DFT results

According to DFT-r2SCAN, Sc6RuPt5 (space group Cmmm) has a nearest neighbours (Sc–Pt) of 2.78 Å and a nearest neighbours (Sc–Ru) of 2.81 Å.
At the HSE06+D3 level, Cr5B3 (space group I4/mcm) shows a lattice constant a of 5.393 Å and a lattice constant c of 9.895 Å. Measurements on it find a = 5.46 Å (Cr5B3 type).
At the DFT-r2SCAN level, a (011)-oriented CaSiN2 surface (space group P2_12_12_1) shows a surface energy of 1.8 J/m².
According to DFT-r2SCAN, YCu3Zn2 (space group P6/mmm) has a field gradient Vzz (Y) of 1.40 ×10²¹ V/m², a field gradient's asymmetry (Y) of 0.00, a field gradient Vzz (Cu) of -1.90 ×10²¹ V/m², a field gradient's asymmetry (Cu) of 0.94, a quadrupole coupling size (Cu) of 10.1 MHz and a highest NQR line (Cu) of 5.74 MHz.
According to DFT-HSE06, Li incorporated on the Mg sublattice (Li(Mg)) in Mg6CdZnO8 (space group P4/mmm) (on the 1a site, fractional coordinates 0, 0, 0) has a transition level above valence band (0/-1) of 0.04 eV and a transition level below conduction band (0/-1) of 2.92 eV.
At the DFT-r2SCAN level, Ti4Pd5Zn (space group P4/mmm) shows an interband ε2 (0.5 eV) of 69, an interband ε2 (0.75 eV) of 46, an interband ε2 (1 eV) of 38, an interband ε2 (1.25 eV) of 33, an interband ε2 (1.5 eV) of 25 and an interband ε2 (2 eV) of 16.
According to r2SCAN+U, CsCrMoF6 (space group C2/c) has a theoretical band gap of 2.3 eV.
At the DFT-r2SCAN level, PtSnO4 (space group I4_1md) (remark: signs depend on the cell's orientation) shows a Pockels coefficient (r33) of -3.29 pm/V, a Pockels coefficient (r51) of -3.18 pm/V and a Pockels coefficient (r13) of -1.91 pm/V.
At the DFT-PBEsol level, TiHf2CN2 (space group I4mm) shows a lowest optical phonon at the zone centre (negative if imaginary) of 134.8 cm⁻¹.
According to DFT-r2SCAN, TiNbMo2 (space group Fm-3m) has a colour CIELAB (L*) of 79, a colour CIELAB (a*) of 1, a colour CIELAB (b*) of -1 and a colour CIELAB (C*) of 1.
According to DFT-r2SCAN, LaNi5Ga2 (space group Immm) has an absorption of a small sphere in water (400 to 700 nm) of 18 μm²/μm³ and an absorption of a small sphere in water (700 to 1350 nm) of 3.8 μm²/μm³.
At the PET-OMAD-S (machine-learned potential) level, PbSnTeSe (space group Pmm2) (-0.5% uniaxial strain along [100]) shows an energy relative to the unstrained cell of 0.077 meV/atom and a uniaxial stress, positive in tension of -0.164 GPa.
According to DFT-r2SCAN, CaIn(BO3)2 (space group R-3) (remark: metallic, and in good metals electrons carry most of the heat) has a bulk over shear modulus of 2.39, a longitudinal sound speed of 6.66 km/s, a transverse sound speed of 3.45 km/s, a mean sound speed of 3.86 km/s, a Debye temperature of 509 K and a minimum lattice thermal conductivity of 1.5 W/(m K).
At the DFT-PBEsol level, Mo2FeB2 (space group P4/mbm) shows a theoretical band gap of 0.0 eV.
According to r2SCAN+D3, tolbachite (CuCl2) (space group C2/m) has a formation energy of -0.8 eV per atom. Experiment gives it a formation enthalpy of -220.1 kJ/mol (298 K).
At the mBJ level, Mg5HgO6 (space group P-6m2) shows a hole mass (harmonic mean over directions) of 0.554 m_e and a median energy of the optical transitions of 9.616 eV.
At the r2SCAN+rVV10 level, C14H13N4O6V (space group P-1) shows a field gradient Vzz (V) of -4.59 ×10²¹ V/m², a field gradient's asymmetry (V) of 0.46, a quadrupole coupling size (V) of 5.77 MHz and a highest NQR line (V) of 1.21 MHz.
At the r2SCAN+U level, MgZnFe4O8 (space group F-43m) shows a magnetic moment of 0.0 μB per atom. Experiment gives Mg0.5Zn0.5Fe2O4 (alloy, Fd-3m) a saturation moment per atom of 0.7 μB.
At the DFT-r2SCAN level, KBa4Sb3O (space group I4/mcm) shows a r2SCAN gap without the coupling of 1.32 eV.
According to DFT-r2SCAN, BaPd4Ga6 (space group P-6m2) has a mean Bader charge (Ba) of 1.24 e, a mean Bader charge (Pd) of -0.78 e and a mean Bader charge (Ga) of 0.32 e.
According to DFT-r2SCAN, ScTiCu4 (space group P4/mmm) has a resistivity times mean free path along worst axis of 102 ×10⁻¹⁶ Ω m².
According to HSE06+D3, a 2D sheet of Sb2SeTe2 (space group P2_1/m) (3 layers thick) has a cleavage energy of 0.3 J/m².
At the DFT-r2SCAN level, a (100)-oriented Y3Au4Zn2 surface (space group Amm2) shows a surface energy of 1.2 J/m².
According to r2SCAN+rVV10 with HSE06 band edges, a native S interstitial (S(i)) in CsLiHgS2 (space group Cmme) has a unpaired electrons (charge +2) of 0.00, a unpaired electrons (charge +1) of 1, a unpaired electrons (charge 0) of 0.00 and a unpaired electrons (charge -2) of 0.00.